formula	space group	method	result
rhombohedral Ga4AsBi3	R3m, #160	LDA	unit cell volume (hexagonal axes, Z = 3) 697.4 Å³
KLi2IrH6	P-3m1	r2SCAN	unit cell volume (10 atoms) 134.8 Å³
rhombohedral Ge2C3	R-3m, #166	PBEsol	unit cell volume (hexagonal axes) 308.3 Å³; number of atoms in the cell 30
tetragonal CoRuMoO6	P4_2nm, #102	r2SCAN+rVV10	unit cell volume 178.2 Å³; number of formula units Z 2
Mn3W	Fm-3m	PBEsol	unit cell volume (16 atoms) 192.9 Å³; volume per atom 12.06 Å³
orthorhombic SrAg2GeS4	Pmn2_1, #31	r2SCAN+rVV10	unit cell volume (Z = 2) 375.5 Å³
orthorhombic HfV3O8	Immm, #71	r2SCAN	unit cell volume 250.6 Å³; number of atoms in the cell 24
rhombohedral Au2Ag3	R-3m, #166	PBEsol	unit cell volume (hexagonal axes, 15 atoms) 251.2 Å³
Zn2CrTa2O8	P-1	r2SCAN+U	unit cell volume (26 atoms) 298.7 Å³; volume per atom 11.49 Å³
hexagonal Hf3Al3C5	P6_3/mmc, #194	r2SCAN	unit cell volume (22 atoms) 260.9 Å³
trigonal CoSi4	P-3m1, #164	r2SCAN	unit cell volume 149.7 Å³; number of formula units Z 2
tetragonal ZrVP	I4/mmm, #139	HSE06	unit cell volume (Z = 4) 182.4 Å³